Calculated properties

When palladium sulfide (Pd3S8) [R-3, rhombohedral] is calculated with r²SCAN, the cell volume (hexagonal axes, 33 atoms) is 605.2 Å³.